Calculations on a-Hf–O–N (37.4 at.% Hf, 38.2 at.% O and 24.4 at.% N) with r2SCAN+rVV10 (remark: a learned potential made the glass) yield a volumetric mass density of 10.0 g/cm^3.

Experimentally, MoC (P-6m2) has a density of 8.774 g/cm³ (WC type, 298 K, theoretical, from lattice constants). With r²SCAN, we obtain for gamma-MoC (P-6m2) a crystal density of 8.67 g/cm^3, an energy relative to competing phases of -59 meV/atom, a cohesive energy of 6.78 eV/atom and a density of states at the Fermi level of 0.19 per eV per atom.

Calculations on Ba2InLaS5 (Cmc21) with r2SCAN+rVV10 yield a crystal density of 4.61 g/cm^3.

With GGA-PBEsol, we obtain for CaCo2O4 (Pmmn) a crystal density of 5.00 g/cm^3 and an energy relative to competing phases of -15 meV/atom.

Calculations on Ge4Si3 (R3m) with r²SCAN yield a crystal density of 4.125 g/cm^3, an avg. NN distance rNN of 2.400 angstrom, a lattice parameter a of 3.936 angstrom, a length of lattice vector c of 67.47 angstrom and an average Ge-site bond length (4 nearest neighbors) of 2.419 angstrom.

Calculations on a-Si–La–O (21.7 at.% Si, 13.9 at.% La and 64.3 at.% O) with r2SCAN+rVV10 (remark: a learned potential made the glass) yield a mass per unit volume of 4.182 g/cm^3, a Young's modulus of 78.403 GPa, an avg. CN of cations of 5.319, an average bond length of 2.110 angstrom and a ΔEf of -3.314 eV/atom.

Calculations on a-AsTe (atomic ratio As:Te = 38:62) with r2SCAN+rVV10 (remark: a learned potential made the glass) yield a volumetric mass density of 5.45 g/cm^3.

With r²SCAN, we obtain for potassium aluminate (P41212) a crystal density of 2.785 g/cm^3, an avg. NN distance rNN of 1.995 angstrom, a lattice parameter a of 5.504 angstrom, a length of lattice vector c of 7.721 angstrom and an average K-site bond length (4 nearest neighbors) of 2.745 angstrom.

With optB86b-vdW, we obtain for Ta2Se (P4/nmm) a crystal density of 12.93 g/cm^3, an energy relative to competing phases of -10 meV/atom and a density of states at the Fermi level of 0.65 per eV per atom.

Experimentally, AlTc2 (I4/mmm) has a density of 8.895 g/cm³ (X-ray). Calculations on AlTc2 (I4/mmm) with r²SCAN yield a crystal density of 8.87 g/cm^3, an energy relative to competing phases of -110 meV/atom and a density of states at the Fermi level of 0.57 per eV per atom.

With r2SCAN+U, we obtain for Ni5Ge4O13 (C2) a crystal density of 5.26 g/cm^3.

With r2SCAN+rVV10, we obtain for CdSb2 (P-3m1) a crystal density of 7.12 g/cm^3, an energy relative to competing phases of 108 meV/atom, a cohesive energy of 2.24 eV/atom and a density of states at the Fermi level of 0.411 per eV per atom.

Calculations on ZnSb2 (P41212) with r2SCAN+rVV10 yield a crystal density of 5.58 g/cm^3, an energy relative to competing phases of 10 meV/atom and a cohesive energy of 2.47 eV/atom.

With r2SCAN+U, we obtain for Cr4La3O12Sr (Cm) a crystal density of 6.48 g/cm^3.

Calculations on BIn (P2/m) with r²SCAN yield a crystal density of 6.07 g/cm^3, a cohesive energy of 4.24 eV/atom and a density of states at the Fermi level of 0.25 per eV per atom.

With r2SCAN+rVV10, we obtain for a-Zn–Mg–Sn–In–O (15.7 at.% Zn, 11.8 at.% Mg, 9.6 at.% Sn, 6.5 at.% In and 56.4 at.% O) (remark: a learned potential made the glass) a volumetric mass density of 5.58 g/cm^3.

Experiment gives BaFe2O4 (hexagonal, P63/mmc) a density of 4.78 g/cm³ (298 K, X-ray). With r²SCAN, we obtain for BaFe2O4 (P63) a crystal density of 4.66 g/cm^3, an energy relative to competing phases of 13 meV/atom and a cohesive energy of 5.41 eV/atom.

Calculations on La4N4Zr (R-3m) with r²SCAN yield a crystal density of 6.82 g/cm^3, an energy relative to competing phases of 59 meV/atom and a cohesive energy of 5.92 eV/atom.

Calculations on Al2GaN4Y (Pm) with HSE yield a crystal density of 4.501 g/cm^3, an avg. NN distance rNN of 1.927 angstrom, a lattice parameter a of 5.248 angstrom, a lattice parameter b of 3.284 angstrom, a length of lattice vector c of 5.751 angstrom and a ∠(a, c) of the conventional cell of 90.68 degrees.

With r2SCAN+rVV10, we obtain for amorphous Si73Al27 oxynitride with 43% N (remark: a learned potential made the glass) a volumetric mass density of 2.87 g/cm^3.

Calculations on CrMoTi2 (P4/nmm) with r²SCAN yield a crystal density of 6.42 g/cm^3, an energy relative to competing phases of 85 meV/atom, a cohesive energy of 4.60 eV/atom and a density of states at the Fermi level of 1.06 per eV per atom.

Calculations on Al2OTi3 (P4132) with r²SCAN yield a crystal density of 4.35 g/cm^3, an energy relative to competing phases of -48 meV/atom, a cohesive energy of 5.30 eV/atom and a density of states at the Fermi level of 0.37 per eV per atom.

When BaCoF4 (Cmc21) is measured, the density is 4.98 g/cm³ (single crystal). Calculations on BaCoF4 (I4/mcm) with r2SCAN+U yield a crystal density of 4.52 g/cm^3.

Calculations on Co2Pt (I4/mmm) with r²SCAN yield a crystal density of 13.9 g/cm^3.

With r2SCAN+rVV10, we obtain for amorphous Al56B22Y22 oxide (remark: a learned potential made the glass) a mass per unit volume of 3.548 g/cm^3, a Young's modulus of 116.317 GPa, an avg. CN of cations of 4.692, an average bond length of 1.907 angstrom and a ΔEf of -3.236 eV/atom.

With r2SCAN+rVV10, we obtain for HfPZn (P3m1) a crystal density of 8.75 g/cm^3, an energy relative to competing phases of 58 meV/atom, a cohesive energy of 4.89 eV/atom and a density of states at the Fermi level of 0.26 per eV per atom.

Calculations on Be3Mo4N8Zn (R3m) with r²SCAN yield a crystal density of 6.62 g/cm^3 and a cohesive energy of 5.36 eV/atom.

As measured, Fe2SiO4 (Pnma) has a density of 4.34 g/cm³ (fayalite). With r2SCAN+U, we obtain for Fe2SiO4 (Pnma) a crystal density of 4.37 g/cm^3 and an energy relative to competing phases of -21 meV/atom.

Calculations on a-Hf–Al–O (23.3 at.% Hf, 12 at.% Al and 64.7 at.% O) with r2SCAN+rVV10 (remark: a learned potential made the glass) yield a mass per unit volume of 7.755 g/cm^3, a Young's modulus of 154.758 GPa, an avg. CN of cations of 5.839, an average bond length of 2.026 angstrom and a ΔEf of -3.563 eV/atom.

Experimentally, NaFeO2 (phase not stated) has a density of 4.05 g/cm³. Calculations on α-sodium ferrite with r2SCAN+U yield a crystal density of 4.33 g/cm^3 and an energy relative to competing phases of -53 meV/atom.

With r2SCAN+rVV10, we obtain for LiSn3Se4 (I4/mmm) a crystal density of 5.75 g/cm^3, an energy relative to competing phases of 29 meV/atom, a cohesive energy of 3.48 eV/atom and a density of states at the Fermi level of 0.33 per eV per atom.

With r²SCAN, we obtain for Ir2Ru3V (Cmcm) a crystal density of 15.02 g/cm^3, an energy relative to competing phases of 11 meV/atom, a cohesive energy of 6.58 eV/atom and a density of states at the Fermi level of 0.69 per eV per atom.